{"compound": "rhombohedral Ir3LaSi7", "space_group": "R-3c", "system": "(0001) slab, La termination above 3 Si", "method": "r2SCAN", "WF [eV]": 3.27}
{"compound": "cubic PoSe3", "space_group": "Im-3m", "system": "(001) slab, 17.6 Å thin film", "method": "SCAN+rVV10", "remark": "doubtful", "WF [eV]": 5.36}